DFT results

Calculations on Cu2Ga3 (space group P-3m1) (+2.25% uniaxial strain along [0001]) with HSE06 yield a lowest optical phonon at the zone centre (negative if imaginary) of 85.09 cm⁻¹.

With PBEsol, we obtain for HfSiC2 (space group Pmc21) (-3.6% biaxial strain in the (001) plane) a lowest optical phonon at the zone centre (negative if imaginary) of 64.52 cm⁻¹.

Calculations on VNi (space group P4/mmm) with r2SCAN yield a lowest optical phonon at the zone centre (negative if imaginary) of 207.2 cm⁻¹.

With PET-OMat-S (machine-learned potential), we obtain for VMoPd10 (space group C2/m) a lowest optical phonon at the zone centre (negative if imaginary) of 64.52 cm⁻¹.

With N12, we obtain for MgY2Ag (space group Fm-3m) a lowest optical phonon at the zone centre (negative if imaginary) of 87.64 cm⁻¹.

With r2SCAN, we obtain for KLi2SbS4 (space group I-42m) a lowest optical phonon at the zone centre (negative if imaginary) of 89.33 cm⁻¹, a mean electronic relative permittivity of 4.118, a long-wavelength refractive index (mean over directions) of 2.029 and a birefringence (extraordinary less ordinary index) of -0.003.

With r2SCAN+rVV10, we obtain for NiWTe (space group P3m1) a lowest optical phonon at the zone centre (negative if imaginary) of 110.1 cm⁻¹.

Calculations on CuHg2BS4 (space group I-4) with vdW-DF3-opt1 yield a lowest optical phonon at the zone centre (negative if imaginary) of 30.43 cm⁻¹.

With PBEsol, we obtain for RbHS (space group Cmcm) (at 4.5 GPa) a lowest optical phonon at the zone centre (negative if imaginary) of 53.73 cm⁻¹, a mean electronic relative permittivity of 3.595 and a long-wavelength refractive index (mean over directions) of 1.896.

Calculations on HfPdAgCd (space group F-43m) with PBEsol yield a lowest optical phonon at the zone centre (negative if imaginary) of 103.5 cm⁻¹.

Calculations on MgZr3N4 (space group Pm-3m) with HSE06 yield a lowest optical phonon at the zone centre (negative if imaginary) of 194.6 cm⁻¹.

Calculations on Heusler FeCo2Ge (space group Fm-3m) with LDA yield a lowest optical phonon at the zone centre (negative if imaginary) of 186.1 cm⁻¹.